Computed values

monoclinic C16H15NO5 (P21, No. 4) by r2SCAN+rVV10 -> energy offset between the first and second valence bands 0.00 eV
K3Ho2TmSe6 (C2/m) by r2SCAN+rVV10 (remark: 4f levels left out) -> E above hull 0.0 meV atom⁻¹, calculated density 5.40 g/cm³